DFT results

Crystal	Symmetry	Theory	Result
HgCdSTe	P-4m2	MACE-MPA-0 (machine-learned potential)	conventional cell volume (8 atoms) 252.5 Å³
B19 MoPt	-	r²SCAN	conventional cell volume (4 atoms) 60.48 Å³
Ca3Ni7SiGe	R3m	r²SCAN	conventional cell volume (hexagonal axes) 533.6 Å³; number of atoms in the cell 36
ScMoN2	P3m1	r²SCAN	conventional cell volume 337.0 Å³; number of atoms in the cell 32; volume per atom 10.53 Å³